Crystal  Space group  System  Method  Result
M-type TbTaO4  -  O interstitial (O_i)  r2SCAN with HSE06 band edges  number of unpaired electrons (q = +2) 0.00; number of unpaired electrons (q = +1) 1; number of unpaired electrons (q = 0) 0.00; number of unpaired electrons (q = -2) 0.00
Ga2SiS  I-42d  holes  r2SCAN with spin–orbit coupling  maximum S²σ/τ at room temperature 34 ×10¹⁰ W/(m K² s); maximum S²σ/τ at 600 K 71 ×10¹⁰ W/(m K² s); maximum S²σ/τ at 900 K 100 ×10¹⁰ W/(m K² s)
Fe2Rh4InGa  P4/mmm  -  r²SCAN  bulk modulus 203 GPa
AgAl4  R-3m  -1.2% uniaxial strain along [1-100]  PET-OMat-S (machine-learned potential)  V/N 17 Å3/atom